1. NiPt5Zn6 (P2/m): DFT (r2SCAN) DOS at EF with SOC 0.23 per eV per atom, cohesion energy calculated with SO coupling 3.80 eV per atom
2. Mg2PtGa (P63/mmc): DFT (r2SCAN) DOS at EF with SOC 0.26 per eV per atom
3. Ba2La3N6Np (No. 12): DFT (r2SCAN) DOS at EF with SOC 0.41 per eV per atom
4. Ti4AuC2S (P-6m2): DFT (r2SCAN) DOS at EF with SOC 0.62 per eV per atom
5. AgAu2Ca (No. 59): DFT (r2SCAN) DOS at EF with SOC 0.28 per eV per atom
6. Au6Cu5Hf (No. 71): DFT (r2SCAN) DOS at EF with SOC 0.30 per eV per atom
7. AgAu4Sr2Zn3 (No. 115): DFT (r2SCAN) DOS at EF with SOC 0.43 per eV per atom
8. Bi2Pd4Pt (No. 12): DFT (r2SCAN) DOS at EF with SOC 0.41 per eV per atom